DFT results

formula & symmetry & system & theory & remark & result \\
\hline
As1 Cd1 Ge1 P1 & #24 & - & DFT-r2SCAN & - & field gradient Vzz (As) -17.3 ×10²¹ V/m²; field gradient's asymmetry (As) 0.77; quadrupole coupling size (As) 130 MHz; highest NQR line (As) 71.4 MHz; field gradient Vzz (P) -7.28 ×10²¹ V/m²; field gradient's asymmetry (P) 0.75 \\
B20 PtAl & #198 & - & DFT-r2SCAN & - & vibrational free energy (50 K) 37 meV/atom; vibrational free energy (100 K) 33 meV/atom; vibrational free energy (200 K) 16 meV/atom; vibrational free energy (298 K) -11 meV/atom; vibrational free energy (600 K) -137 meV/atom; vibrational free energy (1000 K) -363 meV/atom \\
Pd6In2Te & P-62m & - & DFT-r2SCAN & - & shear modulus 29.7 GPa; Young's modulus 82.7 GPa; Poisson ratio 0.39; density 10.6 g/cm³; hydrostatic bulk modulus 118 GPa; universal anisotropy index 1.5 \\
Cu2 Ge1 S3 & #36 & - & DFT-r2SCAN & - & switching barrier upper bound 174 meV/atom; polar well depth upper bound 174 meV/atom; non-polar reference's energy above the crystal 174 meV/atom \\
Zn3InGaO6 & R3m & - & DFT-r2SCAN & - & largest Pockels coefficient 1.28 pm/V; largest n3r 10.6 pm/V; largest n3r over the permittivity along the field 0.93 pm/V \\
Ba3 Nb2 O18 P4 & #2 & C_O, site multiplicity 2, Wyckoff letter i, coordinates 0.05, 0.19, 0.22 & r2SCAN with HSE06 band edges & further charges may be stable & transition level above valence band (+4/+2) 2.11 eV; transition level below conduction band (+4/+2) 2.79 eV; transition level above valence band (+2/+1) 2.74 eV; transition level below conduction band (+2/+1) 2.15 eV; transition level above valence band (+1/-1) 3.21 eV; transition level below conduction band (+1/-1) 1.69 eV \\
Cr1 F6 In1 Sn1 & #143 & - & r2SCAN+rVV10 & doubtful & formation energy -2.58 eV per atom \\
C2 Ga1 W3 & #194 & - & DFT-PBEsol & without LO-TO splitting & highest zone-center phonon frequency 663 cm⁻¹ \\
V2Mo3O14 & Pmn21 & - & r2SCAN+U & - & computed band gap 1.70 eV \\
ScRh on CdS(10-10) & - & - & r2SCAN with HSE06 band edges & this method failed its lab check & electron barrier 0.03 eV; hole barrier 2.14 eV \\
Ge1 O5 Sn3 & #4 & - & r2SCAN+SOC & - & undoped conductivity over relaxation time (900 K) 6e-05 ×10¹⁸ per Ω m s \\
Se & C2/c & - & r2SCAN+rVV10 & - & electron mass (at 12° from [101]) 0.17 m_e; electron mass (across that direction) 0.30 m_e \\
CaRh2GeSi & P4/nmm & - & DFT-r2SCAN & - & width of hyperbolic range 0.00 eV; mean interband ε2 from 800 to 2500 nm 46 \\
Hf1 P2 Se6 & #146 & - & r2SCAN and r2SCAN+rVV10 & signs depend on the cell's orientation & electrons' part of the Pockels coefficient (r22) 0.51 pm/V; electrons' part of the Pockels coefficient (r33) -0.43 pm/V; electrons' part of the Pockels coefficient (r41) 0.00 pm/V; electrons' part of the Pockels coefficient (r11) -0.05 pm/V; electrons' part of the Pockels coefficient (r51) 0.06 pm/V; electrons' part of the Pockels coefficient (r13) 0.04 pm/V \\
UPd2Ga3 & P6/mmm & - & DFT-HSE06 & not the ground state & net magnetic moment 0.44 μB per atom \\
In1 O1 & #139 & (213) surface & DFT-r2SCAN & - & surface energy 0.88 J/m² \\
Ag3 Bi1 Te3 & #148 & - & DFT-HSE06 & - & computed least direct gap 1.39 eV; computed band gap with spin-orbit coupling 0.68 eV; computed least direct gap with spin-orbit coupling 0.84 eV \\
Rb1 S2 Y1 & #166 & N_S & r2SCAN+rVV10 with HSE06 band edges & - & emission width at 300 K (electron capture at charge 0) 0.51 eV \\
Al6 Fe5 Rh1 & #65 & - & DFT-r2SCAN & - & resistivity times mean free path along worst axis 30.6 ×10⁻¹⁶ Ω m² \\
L12 Ni₃Ge & - & - & fully quasi-harmonic phonons in HSE06 (with r2SCAN's k-mesh correction) & - & mean linear thermal expansion at 300 K in the full quasi-harmonic approximation by HSE06 14.2 10⁻⁶/K \\
Al1 Mn1 Si1 & #62 & temp. 300 K & DFT-r2SCAN & - & lattice thermal conductivity within one 100 nm grain (a) 16 W/(m K); lattice thermal conductivity within one 100 nm grain (b) 17 W/(m K); lattice thermal conductivity within one 100 nm grain (c) 16 W/(m K) \\
As1 Ba1 O6 Pt1 & #149 & - & DFT-r2SCAN & - & interband ε2 (0.5 eV) 5.6; interband ε2 (0.75 eV) 2.1; interband ε2 (1 eV) 1.5; interband ε2 (1.25 eV) 0.38; interband ε2 (1.5 eV) 1.6; interband ε2 (2 eV) 2.2 \\
K2 S6 Sc2 Sn1 & #12 & - & r2SCAN+rVV10 & - & electron mass (along a) 0.48 m_e; electron mass (along b) 0.50 m_e; electron mass (normal to the ab plane) 12 m_e \\
Er1 O6 Ru1 Sr2 & #14 & - & DFT-r2SCAN & - & largest spin moment within a sphere without 4f moments 1.59 μB; mean spin splitting in the top 1 eV of filled states 0.013 eV; mean spin splitting in the bottom 1 eV of empty states 0.007 eV; best other order less best altermagnet -0.7 meV per magnetic atom \\
Ba1 La2 O10 Ti3 & #63 & - & r2SCAN shifted to the HSE06 gap & - & refractive index at long wavelengths 2.16; electronic permittivity 4.65; refractive index at 589 nm 2.22; birefringence at long wavelengths 0.028; birefringence at 589 nm 0.025; Abbe number 26 \\
Al3 Hf2 Mn1 & #166 & - & DFT-r2SCAN & - & plasma frequency 2.24 eV; rms Fermi velocity 2.15 ×10⁵ m/s; resistivity times mean free path 23.6 ×10⁻¹⁶ Ω m²; lowest plasma frequency 1.89 eV; highest plasma frequency 2.80 eV; resistivity times mean free path along best axis 16.2 ×10⁻¹⁶ Ω m² \\
Fe1 Ga1 Mn1 Ti1 & #216 & - & DFT-r2SCAN & - & net magnetic moment 1.06 μB per atom \\
Cs1 Li1 S2 Zn1 & #119 & - & DFT-r2SCAN & - & energy above hull 0.0 meV/atom; cohesive energy 3.27 eV/atom; density 3.86 g/cm³ \\
C4 Mo1 Ti3 & #166 & - & DFT-r2SCAN & - & wavelength (dip in reflectance) 620 nm; reflectance (dip in reflectance) 43 % \\
Pb3AlF9·H2O & P-1 & - & DFT-r2SCAN & - & elastic constant (C24) 3.7 GPa; elastic constant (C25) 0.4 GPa; elastic constant (C26) 0.7 GPa; elastic constant (C34) 4.9 GPa; elastic constant (C35) -4.1 GPa; elastic constant (C36) -3.4 GPa \\
CuPd2O5 & C2/c & - & r2SCAN+U & - & site moments (Cu) 0.62 μB \\
Au1 In1 Zr1 & #194 & - & SevenNet-0 (machine-learned potential) & - & lowest optical phonon at the zone centre (negative if imaginary) 26.32 cm⁻¹ \\